Computed values

Compound	Symmetry	Method	Unit cell volume (Z = 1) [Å³]
HfW3	P4/mmm	OFR2	66.49